Calculated properties

Li2BeI4 (I-42m, no. 121) by r²SCAN+rVV10 => I 5p orbital occupancy per atom 5.4, occupied I 5p band centre relative to the VBM -1.30 eV
Cu2AlB2 (Cmmm) by GGA-PBEsol => formation energy per atom 0.18 eV per atom
Li4CoAlO6 (C2, no. 5) by r²SCAN+U => electric field gradient Vzz at Co -16.2 ×10²¹ V/m², ηQ(Co) 0.40, size of the Co NMR quadrupolar coupling CQ 164 MHz, max. NQR freq. (Co) 34.6 MHz, electric field gradient Vzz at Al 0.33 ×10²¹ V/m², ηQ(Al) 0.07
Ba7Mn(BO3)6 (R-3, no. 148) by r²SCAN+U => atomic volume 14.6 Å³ per atom
LiVO2(TeO3) (P2_12_12_1, no. 19) by r²SCAN (remark: signs depend on the cell's orientation) => ionic contribution to the electro-optic coefficient r41 -6.21 pm/V, ionic contribution to the electro-optic coefficient r52 -3.74 pm/V, ionic contribution to the electro-optic coefficient r63 -2.49 pm/V
Yb3AuIn3Ge2 (P-62m, no. 189) by r²SCAN => ωp 2.15 eV, rms electron group velocity at EF 3.23 ×10⁵ m/s, ρλ 36.7 ×10⁻¹⁶ Ω m², smallest principal plasma frequency 1.97 eV, maximum plasma frequency 2.23 eV, resistivity–mean free path product along the best axis 35.2 ×10⁻¹⁶ Ω m²
RDP (RbH2PO4) (I-42d, no. 122) by r²SCAN => formation energy per atom -1.95 eV per atom [lab value: formation enthalpy -1562.9 kJ/mol (298 K)]
C20H12Br2N2 (P-1, no. 2) by r²SCAN+rVV10 => Br 4p orbital occupancy per atom 5.0, occupied Br 4p band centre relative to the VBM -2.47 eV